compound, space group, case, method, "magnetic ions' share of the states at the poorer edge of the gap by DMFT, taken as 0 if there is no gap or a wide band sets it [%]"
Ti4SiC2, Cmcm, -, r²SCAN+DMFT at 600 K with a fixed double counting, 0.00
NiPdO3, Cmmm, "double counting: following, bands: r2scan, kelvin: 600", r²SCAN+DMFT at 600 K, 0.00